Calculated properties

formula; symmetry; functional; E_form [eV atom⁻¹]
Bi₇Ta₃O₁₈; C2/m; r2SCAN; -2.02